Calculated properties

According to DFT (r2SCAN), YbNi2Si2 (space group I4/mmm, No. 139) (+1.5% biaxial (100) strain at constant perpendicular cell length) has a density of states within about 0.2 eV of the Fermi level of 1.386 states/eV per atom, an energy relative to the unstrained cell of 6.011 meV/atom and a mean in-plane stress, positive in tension of 4.273 GPa. At the DFT (r2SCAN) level, an interstitial H atom (H_i) in Ti16Os16Ir16Ga15Ge (space group Cm, No. 8) shows a binding energy of one added H atom of -1.06 eV, a volume that one added H atom takes up of 4.0 Å³ and a change of the cell's net moment with one H atom added of -0.80 μB. At the DFT (r2SCAN) level, La3Rh2Ge3 (space group Cmcm, No. 63) shows a resistivity times mean free path along worst axis of 57.4 ×10⁻¹⁶ Ω m². According to hybrid DFT (HSE06), MgGeTeO6 (space group P312) has a calculated band gap of 4.86 eV. According to DFT (r2SCAN), Zr3IrZn2 (space group P-3m1, No. 164) has a mean Bader basin volume (Zr) of 15.0 Å³, a mean Bader basin volume (Ir) of 27.3 Å³ and a mean Bader basin volume (Zn) of 18.3 Å³. At the DFT (r2SCAN) level, NaGdP4O12 (space group P21/c) shows a hole mass (normal to the ab plane) of 4.2 m_e and a hole mass (along b) of 11 m_e. At the r²SCAN with spin–orbit coupling level, Ba4Bi2O (space group I4mm, No. 107) (remark: The undoped crystal's own electrons and holes change the coefficient by 10 μV/K or more up to 10¹⁸ per cm³ at 600 K and up to 10¹⁹ at 900 K, and the second set's often at heavier doping and lower temperature too. Those values hang on the gap, and on giving electrons and holes the same relaxation time. r2SCAN usually makes a gap too narrow. HSE06 gives these bands a gap of 0.49 eV) shows a undoped conductivity over relaxation time (a, 300 K) of 0.0011 ×10¹⁸ per Ω m s, a undoped conductivity over relaxation time (a, 600 K) of 0.10 ×10¹⁸ per Ω m s, a undoped conductivity over relaxation time (a, 900 K) of 0.59 ×10¹⁸ per Ω m s, a undoped conductivity over relaxation time (c, 300 K) of 0.00012 ×10¹⁸ per Ω m s, a undoped conductivity over relaxation time (c, 600 K) of 0.012 ×10¹⁸ per Ω m s and a undoped conductivity over relaxation time (c, 900 K) of 0.067 ×10¹⁸ per Ω m s. According to r²SCAN+rVV10 shifted to the HSE06 gap, Pb4O2SCl2 (space group C2/m, No. 12) has a calculated onset above band gap of 0.16 eV, an onset of direct absorption at 10 per μm of 3.43 eV, a direct absorption at 589 nm of 0.00 per μm and an efficiency of an ideal solar cell 0.5 μm thick by direct absorption of 11.6 %. According to PET-OMAD-S (machine-learned potential), Ba2SrAl2As4 (space group C2/m) has a formation energy of -0.94 eV/atom. According to hybrid DFT (HSE06), Ga vacancy in zinc-blende GaAs (space group F-43m) (remark: v_Ga can rearrange into a lower defect) has a net spin moment (charge -1) of 2 μB, a net spin moment (charge -2) of 1 μB and a net spin moment (charge -3) of 0 μB. According to r²SCANh, NaNbN2 (space group R-3m, No. 166) has a magnetic moment of 0.00 μB/atom. At the hybrid DFT (HSE06) level, GaW4S8 (space group F-43m, No. 216) shows a calculated band gap of 0.46 eV. According to DFT (r2SCAN), IrPd2Sn4 (space group R-3m) has a mean Bader charge (Ir) of -1.04 e, a mean Bader charge (Pd) of -0.68 e and a mean Bader charge (Sn) of 0.60 e. At the r²SCAN shifted to the HSE06 gap level, CsCeReN4 (space group P21/m, No. 11) shows a calculated onset above band gap of 0.07 eV, an onset of direct absorption at 10 per μm of 2.57 eV, a direct absorption at 589 nm of 0.00 per μm and an efficiency of an ideal solar cell 0.5 μm thick by direct absorption of 12.8 %. At the mBEEF level, W2C (space group Pnnm) shows a volume of 12.2 Å³/atom. At the r²SCAN+rVV10 level, the hexagonal Ti2GaC(0001)/hexagonal MoS2(0001) interface shows a shortest distance across of 2.45 Å and an interface dipole of -0.209 eV. According to rev-vdW-DF2, MoReS4 (space group P-6m2, No. 187) has a formation energy of -0.71 eV/atom. According to hybrid DFT (HSE06), PtGeSe4 (space group C2/m, No. 12) has a calculated least direct gap of 1.31 eV, a calculated band gap with spin-orbit coupling of 0.93 eV and a calculated least direct gap with spin-orbit coupling of 1.25 eV. According to DFT (r2SCAN), Mn2NiSn3 (space group Cmmm, No. 65) has a magnetic moment of 1.20 μB/atom. At the DFT (r2SCAN) level, Ba4PuO5 (space group I4) shows a sizes of spin moments (with spin-orbit coupling, Pu) of 4.01 μB. At the r²SCAN+rVV10 level, Sn3S4 (space group R-3m, No. 166) shows a states at Fermi level with spin-orbit coupling of 0.28 per eV per atom. At the r²SCAN shifted to the HSE06 gap level, KAg2F3 (space group Cmc21, No. 36) shows a refractive index at 589 nm (along a) of 1.76, a refractive index at 589 nm (along b) of 1.77 and a refractive index at 589 nm (along c) of 1.74. According to DFT (r2SCAN), double perovskite Ca2GaTaO6 (at 300 kelvin) has a cubic forces at classical thermal displacements percent of harmonic of 14, a four phonon percent of heat carrying phonons scattering of 6 and a tunnelling percent of conductivity of 11. At the r²SCAN+rVV10 level, MgHg4Se5 (space group I-4m2, No. 119) shows a states at Fermi level with spin-orbit coupling of 0.00 per eV per atom.